orthorhombic ZnMoTeO6 in P21212
functional: r2SCAN meta-GGA
rms displacement along one axis (O, 0 K): 6.2 pm
rms displacement along one axis (O, 300 K): 10.7 pm
rms displacement along one axis (Zn, 0 K): 4.4 pm
rms displacement along one axis (Zn, 300 K): 9.3 pm
rms displacement along one axis (Mo, 0 K): 3.7 pm
rms displacement along one axis (Mo, 300 K): 8.6 pm